CaMgSeS (#38), uniaxial [010] strain of -3.6%; MACE-MPA-0 (machine-learned potential); lowest optical phonon at the zone centre (negative if imaginary): -139.6 cm⁻¹
ZrFeRhGa (#216), at 3 GPa; HSE06; lowest optical phonon at the zone centre (negative if imaginary): 199.3 cm⁻¹
W<sub>5</sub>Al (#12); PBEsol; lowest optical phonon at the zone centre (negative if imaginary): 116.6 cm⁻¹
TiSn<sub>3</sub>Se<sub>8</sub> (#10), uniaxial [100] strain of +2.4%; r²SCAN+D3(BJ); lowest optical phonon at the zone centre (negative if imaginary): -85.18 cm⁻¹
Ta<sub>2</sub>In (#139), at the lattice parameters of V<sub>2</sub>In; PBEsol; lowest optical phonon at the zone centre (negative if imaginary): 184.8 cm⁻¹
BaLaNi<sub>2</sub>Ru<sub>2</sub>Ge<sub>4</sub> (#21); PBEsol; lowest optical phonon at the zone centre (negative if imaginary): 71.78 cm⁻¹
RbKZn<sub>2</sub>P<sub>2</sub> (#164); PBEsol; lowest optical phonon at the zone centre (negative if imaginary): 56.58 cm⁻¹
HfSiO4 (Pnc2), on the lattice of SiGeO4; r²SCAN+D3(BJ)-ATM; lowest optical phonon at the zone centre (negative if imaginary): -83.54 cm⁻¹; mean electronic relative permittivity: 4.044; long-wavelength refractive index (mean over directions): 2.011 [measured: unstrained HfSiO4 (phase not stated): electronic permittivity = 3.8]